DFT-PBE predicts that Co1 Fe1 Ni1 Pt1 in Pmmm, No. 47 has a cell volume V (Z = 1) of 49.74 Å³ and a volume per atom of 12.43 Å³.

DFT-PBEsol predicts that Al1 As1 In2 P2 in Cm, No. 8 has a cell volume V (12 atoms) of 293.0 Å³.